DFT results

DFT-r2SCAN gives SrAs<sub>2</sub>Sc<sub>2</sub>O<sub>7</sub> [R32] (remark: without LO-TO splitting) a highest zone-center phonon frequency of 846 cm⁻¹.

r2SCAN+rVV10 gives amorphous Al<sub>0.67</sub>Sc<sub>0.33</sub>O<sub>1.5</sub> (remark: a learned potential made the glass) an electronic dielectric constant of 3.29 and a static dielectric constant of 12.1.

r2SCAN+rVV10 predicts that Sn<sub>5</sub>Te<sub>4</sub>Se [I4/mmm] has a states at the Fermi level per eV per atom of its element (Sn 5s) of 0.003, a states at the Fermi level per eV per atom of its element (Sn 5p) of 0.026, a states at the Fermi level per eV per atom of its element (Te 5s) of 0.002, a states at the Fermi level per eV per atom of its element (Te 5p) of 0.008 and a states at the Fermi level per eV per atom of its element (Se 4p) of 0.005.

HSE06 + spin-orbit coupling predicts that hole transport in barium hafnium zirconium sulfide (Ba<sub>2</sub>HfZrS<sub>6</sub>) [Fm-3m] has a Seebeck coefficient at 300 K (doping 1e+18 per cm³) of 611 μV/K, a Seebeck coefficient at 300 K (doping 1e+19 per cm³) of 415 μV/K, a Seebeck coefficient at 300 K (doping 1e+20 per cm³) of 230 μV/K and a Seebeck coefficient at 300 K (doping 1e+21 per cm³) of 82 μV/K.

r2SCAN+rVV10 predicts that gallium sulfide (Ga<sub>2</sub>S<sub>3</sub>) [P-3m1] has a lattice thermal conductivity in its best direction at 300 K by the Boltzmann equation in r2SCAN of 6.17 W/(m K).

DFT-r2SCAN gives lanthanum hafnium selenide (La<sub>2</sub>HfSe<sub>5</sub>) [Pnma] an electrons per atom (filled shells, La 5d) of 1.8, an electrons per atom (filled shells, La 4f) of 0.2, a band centre from the valence band top (filled shells, La 4f) of -1.80 eV, an electrons per atom (filled shells, Hf 5d) of 2.6, an electrons per atom (filled shells, Se 4p) of 4.6 and a band centre from the valence band top (filled shells, Se 4p) of -2.60 eV.

DFT-r2SCAN gives iridium silicide (Ir<sub>4</sub>Si<sub>5</sub>) [P2<sub>1</sub>/m] (600 K) (remark: metallic, and in good metals electrons carry most of the heat; by r2SCAN, their part is 24 W/(m K) at 300 K; the lattice part leaves out scattering by electrons, so may be too high) a lattice thermal conductivity (a) of 4.2 W/(m K), a lattice thermal conductivity (b) of 3.5 W/(m K) and a lattice thermal conductivity (c) of 3.8 W/(m K).

r2SCAN+U gives FeSc(AsO<sub>4</sub>)<sub>2</sub> [I-4m2] a mean Bader basin volume (Fe) of 7.7 Å³, a mean Bader basin volume (Sc) of 8.1 Å³, a mean Bader basin volume (As) of 7.6 Å³ and a mean Bader basin volume (O) of 12.9 Å³.

DFT-HSE06 predicts that SrMn(SeO<sub>3</sub>)<sub>2</sub> [P2<sub>1</sub>/c] has a sizes of the largest moments within atomic spheres (Mn) of 4.20 μB.

DFT-HSE06 gives NbBrCl3 [C2/m] a calculated least direct gap of 2.03 eV and a calculated band gap with spin-orbit coupling of 1.98 eV.

DFT-r2SCAN predicts that lanthanum cerium germanide (LaCeGe<sub>4</sub>) [I-4m2] has a states at the Fermi level per eV per atom of its element (La 5d) of 0.39, a states at the Fermi level per eV per atom of its element (La 4f) of 0.11, a states at the Fermi level per eV per atom of its element (Ce 5d) of 0.42, a states at the Fermi level per eV per atom of its element (Ce 4f) of 0.65, a states at the Fermi level per eV per atom of its element (Ge 4s) of 0.053 and a states at the Fermi level per eV per atom of its element (Ge 4p) of 0.20.

MACE-MPA-0 (machine-learned potential) predicts that alpha-Ta<sub>2</sub>C [P-3m1] (+1.2% shear, axes [11-20] and [1-100]) has a lowest optical phonon at the zone centre (negative if imaginary) of 112.6 cm⁻¹.

r2SCANh, of the electrons alone, at long wavelengths predicts that Ba2Ge3O8 [C2/m] has a birefringence of 0.031 and a refractive index of 1.860.

DFT-HSE06 gives NaAgCdSnS<sub>4</sub> [I-4] (constrained to the NaAgZnSnS<sub>4</sub> lattice) a calculated smallest direct gap of 2.158 eV.

r2SCAN+rVV10 shifted to the HSE06 gap gives strontium zinc antimonide (Sr<sub>2</sub>ZnSb<sub>2</sub>) [Cmc2<sub>1</sub>] a refractive index at long wavelengths of 3.19, an electronic permittivity of 10.2, a refractive index at 589 nm of 3.89, a birefringence at long wavelengths of 0.030, a birefringence at 589 nm of 0.312 and an onset of direct absorption at 1 per μm of 1.22 eV.

HSE06 + spin-orbit coupling predicts that free carriers (electrons) in cesium gold tin sulfide (Cs<sub>2</sub>Au<sub>2</sub>SnS<sub>4</sub>) [Fddd] has a highest power factor over relaxation time (with a coefficient of at least 100 microvolt per K, 300 K) of 2.5 ×10¹⁰ W/(m K² s) and a highest power factor over relaxation time (with a coefficient of at least 100 microvolt per K, 600 K) of 8.4 ×10¹⁰ W/(m K² s).

r2SCAN+rVV10 predicts that bismuth cadmium sulfide (Bi<sub>2</sub>CdS<sub>4</sub>) [C2/m] has a cohesive energy of 3.23 eV per atom.

DFT-PBEsol gives lutetium scandium bismuth oxide (Lu<sub>2</sub>ScBiO<sub>6</sub>) [R3] a calculated smallest direct gap of 3.084 eV.

DFT-r2SCAN gives Ba<sub>2</sub>TeO<sub>5</sub> [C2/c] (remark: elastically unstable) a density of 6.27 g/cm³.

r2SCAN with HSE06 band edges gives the Cu interstitial (Cu<sub>i</sub>) in MgCN<sub>2</sub> [R-3m] an emission width at 300 K (hole capture at charge -1) of 0.81 eV.

r2SCAN+rVV10 gives P4/nmm LaCuOSe(102) on Fm-3m GeTe(110) a work of separation of 0.601 J/m², a shortest distance across of 2.53 Å and an interface dipole of -0.813 eV.

DFT-r2SCAN predicts that ScMgPt<sub>6</sub> intermetallic [P4/mmm] has a unscreened plasma energy of free electrons of 5.44 eV, a least unscreened plasma energy over polarisations of 5.09 eV, a lowest plasmon of 20.92 eV, a sunlight absorbed by an opaque piece of 37 %, a daylight through a 10 nm film of 14 % and a width of hyperbolic range of 0.00 eV.

Boltzmann equation in r2SCAN predicts that Bi<sub>3</sub>W<sub>2</sub>SbO<sub>12</sub> [P1] has a share of the lattice thermal conductivity that is tunnelling between modes at 300 K by the Boltzmann equation in r2SCAN of 46.06 %, a ratio of the best direction's lattice thermal conductivity to the worst's at 300 K by the Boltzmann equation in r2SCAN of 1.70, a lattice thermal conductivity in its worst direction at 300 K by the Boltzmann equation in r2SCAN of 0.97 W/(m K), a mean width of the phonons, as a share of their frequency, at 300 K by the Boltzmann equation in r2SCAN of 7.00 % and a mean lattice thermal conductivity at 300 K by the Boltzmann equation in r2SCAN of 1.38 W/(m K).

DFT-r2SCAN gives Cu<sub>2</sub>BS<sub>3</sub> [Cc] a rms displacement at 298 K (Cu, a) of 0.102 Å, a rms displacement at 298 K (Cu, b) of 0.094 Å, a rms displacement at 298 K (Cu, c) of 0.099 Å, a rms displacement at 298 K (B, a) of 0.082 Å, a rms displacement at 298 K (B, b) of 0.081 Å and a rms displacement at 298 K (B, c) of 0.085 Å.